Simulation summary

## CaAs2 [Pnma]
r²SCAN results
remark: metallic, and in good metals electrons carry most of the heat
Pugh's ratio B/G: 1.52
vl: 4.52 km s⁻¹
transverse acoustic velocity: 2.68 km s⁻¹
average speed of sound: 2.96 km s⁻¹
Debye characteristic temperature: 310 K
amorphous limit of the lattice thermal conductivity: 0.68 W/mK

## monoclinic La1 P2 [Cc, no. 9]
GW (G0W0@r²SCAN) results
theoretical minimum vertical gap between the valence and conduction bands: 1.28 eV
spectral weight of the quasiparticle peak at the VBM: 0.75
quasi-particle pole strength at the conduction band bottom: 0.77
theoretical energy gap including spin-orbit interaction: 0.96 eV
theoretical Eg^dir (with SOC): 1.28 eV

## (001)-oriented tetragonal Bi1 Nb1 Ti2 surface [P42/mmc, no. 131]
LDA results
surface energy per unit area: 1.7 J/m2

## pyrochlore Lu2Mn2O7, T = 600 K
r²SCAN+U results
median phonon mean free path for heat conduction: 17 nm
median vg of heat-carrying phonons: 3.4 km s⁻¹
median phonon lifetime (heat-carrying modes): 4.9 ps